Simulation summary

- calcium tantalum oxide (CaTa3O6) (space group Immm): r2SCANh magnetic moment per formula unit 0.00 μB
- KLi2As (space group Pmmn): PBE magnetic moment per formula unit 0.00 μB
- thulium platinum silicide (TmPtSi) (space group Pnma): PBE (remark: 4f moments left out) magnetic moment per formula unit 0.00 μB
- Pa-Pd-Pt-Zn compound PaPdPtZn (space group P4/nmm): r2SCAN magnetic moment per formula unit 0.00 μB